Crystal	Symmetry	Method	K_0 [GPa]
orthorhombic CoNiB₂	Amm2	HSE06	309